{"compound": "ScGaAl2N4", "space_group": "Pmm2", "system": "+2% biaxial strain in the (001) plane, other dimensions held", "method": "DFT-PBEsol", "lowest optical phonon at the zone centre (negative if imaginary) [cm⁻¹]": 154.9, "mean electronic relative permittivity": 5.747, "long-wavelength refractive index (mean over directions)": 2.397}
{"compound": "Al3GaInP5", "space_group": "R3m", "method": "DFT-PBEsol", "lowest optical phonon at the zone centre (negative if imaginary) [cm⁻¹]": 50.20}